Simulation summary

r2SCAN predicts that Mo9Co7N16 in P-3m1, no. 164 (remark: the magnetic order is undecided) has a net moment per formula unit of 3.97 μB.
r²SCAN+rVV10 predicts that AuCoSe2Br4 in Cc, no. 9 has a net moment per formula unit of 0.00 μB.